First-principles data

Q: What does PET-OMat-S (machine-learned potential) give for K₄BeSb₂ in R-3m, No. 166?
A: The wavenumber of the lowest-lying optical phonon at the Brillouin zone centre (negative if imaginary) is 27.36 cm^-1.

Q: What does MACE-MPA-0 (machine-learned potential) give for MgGeN2 in P3m1?
A: The wavenumber of the lowest-lying optical phonon at the Brillouin zone centre (negative if imaginary) is 151.0 cm^-1.

Q: What does MACE-MPA-0 (machine-learned potential) give for LiCaLaHf3O9 in P3m1?
A: The wavenumber of the lowest-lying optical phonon at the Brillouin zone centre (negative if imaginary) is -180.5 cm^-1.

Q: What does PET-OMAD-S (machine-learned potential) give for AgSn in I41/amd?
A: The wavenumber of the lowest-lying optical phonon at the Brillouin zone centre (negative if imaginary) is 31.71 cm^-1.

Task: estimate the AM05 result for NiAgCu2 in P4/mmm.
Answer: wavenumber of the lowest-lying optical phonon at the Brillouin zone centre (negative if imaginary) 117.7 cm^-1

Task: estimate the PET-OMAD-S (machine-learned potential) result for HgCdTe2 in P-4m2.
Answer: wavenumber of the lowest-lying optical phonon at the Brillouin zone centre (negative if imaginary) 16.91 cm^-1

Q: What does DFT (PBEsol) give for calcite CaCO3 in R-3c?
A: The wavenumber of the lowest-lying optical phonon at the Brillouin zone centre (negative if imaginary) is 100.2 cm^-1, the average κL at 300 K is 3.022 W/(m K), the in-plane (⊥ c) lattice thermal conductivity at 300 K is 3.058 W/(m K), the c-axis component of the lattice thermal conductivity tensor at 300 K is 2.951 W/(m K) and the mean phonon thermal conductivity κph at 300 K, excluding phonon-isotope scattering is 3.031 W/(m K).
Measurements on it find a thermal conductivity of 3.6 W/(m K) (calcite, 298 K, average of literature measurements, mostly 20-35 C), a thermal conductivity of 0.046 W/(cm K) (single crystal, in the basal plane, at 273 or 293 K) and a thermal conductivity of 3.4 W/(m K) (calcite, single crystal, along c, 323 K).

Q: What does MACE-MPA-0 (machine-learned potential) give for CoAuGa2Al2 in R-3m?
A: The wavenumber of the lowest-lying optical phonon at the Brillouin zone centre (negative if imaginary) is 77.79 cm^-1.

Task: estimate the DFT (PBEsol) result for BeZnS₂ in P-4m2, No. 115.
Answer: wavenumber of the lowest-lying optical phonon at the Brillouin zone centre (negative if imaginary) 144.2 cm^-1, average electronic part of the relative permittivity 5.751, zero-frequency electronic refractive index (directional average) 2.398 and signed birefringence (nε − nω) 0.026

Task: estimate the DFT (PBEsol) result for wurtzite CdTe.
Answer: wavenumber of the lowest-lying optical phonon at the Brillouin zone centre (negative if imaginary) 27.47 cm^-1, average κL at 300 K 5.212 W/(m K), in-plane (⊥ c) lattice thermal conductivity at 300 K 5.044 W/(m K) and mean phonon thermal conductivity κph at 300 K, excluding phonon-isotope scattering 5.295 W/(m K)
In the lab, CdTe (F-43m) shows a thermal conductivity of 0.06 W/(cm K) (298 K, approximate value).

Q: What does DFT (PBEsol) give for rhombohedral Al₄C₃?
A: The wavenumber of the lowest-lying optical phonon at the Brillouin zone centre (negative if imaginary) is 167.8 cm^-1, the average κL at 300 K is 25.63 W/(m K), the in-plane (⊥ c) lattice thermal conductivity at 300 K is 26.33 W/(m K), the c-axis component of the lattice thermal conductivity tensor at 300 K is 24.23 W/(m K) and the mean phonon thermal conductivity κph at 300 K, excluding phonon-isotope scattering is 25.68 W/(m K).

Task: estimate the DFT (PBEsol) result for AlB2-type ScB2 in P6/mmm (+1.6% biaxial strain in the (10-10) plane, other dimensions held).
Answer: wavenumber of the lowest-lying optical phonon at the Brillouin zone centre (negative if imaginary) 403.7 cm^-1, electron-phonon coupling strength λ 0.317 and mean free path of electrons at 300 K 12.47 nm

Task: estimate the DFT (PBEsol) result for NbRuRhAl in P4mm, No. 99.
Answer: wavenumber of the lowest-lying optical phonon at the Brillouin zone centre (negative if imaginary) 134.3 cm^-1

Task: estimate the DFT (r2SCAN) result for TaRhAl₂ in P4/mmm, No. 123.
Answer: wavenumber of the lowest-lying optical phonon at the Brillouin zone centre (negative if imaginary) 110.7 cm^-1, e-ph resistivity at 300 K (I ∥ ab) 14.11 micro-ohm cm, phonon-limited electrical resistivity ρc at 300 K 26.71 micro-ohm cm, electron-phonon coupling strength λ 0.419 and mean free path of electrons at 300 K 7.390 nm

Q: What does PET-OMAD-S (machine-learned potential) give for alpha-Zr in P63/mmc (at 2 GPa)?
A: The wavenumber of the lowest-lying optical phonon at the Brillouin zone centre (negative if imaginary) is 62.78 cm^-1.

Q: What does DFT (PBEsol) give for hexagonal Na₃Sb (-1% biaxial strain in the (0001) plane)?
A: The wavenumber of the lowest-lying optical phonon at the Brillouin zone centre (negative if imaginary) is 45.63 cm^-1.